Calculated properties

CuHgZnF6 [C2/c]; r2SCAN+U; magnitude of C_Q(Zn) 4.39 MHz; highest ν_NQR(Zn) 1.25 MHz
tetragonal yttrium rhodium zinc silicide YRhZnSi2 [I-4m2]; DFT (r2SCAN); magnitude of C_Q(Zn) 1.98 MHz; highest ν_NQR(Zn) 0.594 MHz; principal component of the electric field gradient at the silicon site -1.09 ×10²¹ V/m²; EFG asymmetry (Si) 0.77